First-principles data

crystal & space group & method & VRH Poisson's ratio & v_L (polycrystal) [km/s] & aggregate shear-wave velocity V_S [km/s] & Debye characteristic temperature from elastic data [K] \\
\hline
Hf4BN3 & No. 221 & DFT (PBEsol) & 0.222 & 6.078 & 3.632 & 525.3 \\
NaBaHgBi & No. 216 & DFT (PBEsol) & 0.310 & 2.439 & 1.280 & 134.3 \\
HfAuAl & F-43m & DFT (PBEsol) & 0.298 & 4.432 & 2.375 & 290.7 \\
YTi2Rh3 & No. 123 & DFT (PBEsol) & 0.350 & 5.232 & 2.513 & 333.2 \\